monoclinic Ag2Cd2GaAsTe6 in Cm, no. 8, (110) slab by r²SCAN → surface formation energy 0.24 J/m^2
InSe in Pnnm, (100) surface by r²SCAN (remark: perhaps lowered by a distortion) → surface formation energy 0.36 J/m^2
Na2WO4 in Fd-3m, (100) surface, another cut by r²SCAN (remark: may be polar) → surface formation energy 1.40 J/m^2
orthorhombic Mg12Zn7Al2 in Cmmm, no. 65, (112) slab by r²SCAN → surface formation energy 0.84 J/m^2
trigonal CsInBiH in P3m1, no. 156, (11-20) slab, 7.1 Å film by PBEsol → surface formation energy 0.34 J/m^2
LiMnTiO4 in P4322, (001) surface by r²SCAN → surface formation energy 0.76 J/m^2
tetragonal Mo2O5 in I-4, no. 82, (120) slab by r²SCAN → surface formation energy 0.80 J/m^2
rhombohedral Cu3MgFe2O8 in R-3m, no. 166, (10-14) slab by r²SCAN → surface formation energy 1.37 J/m^2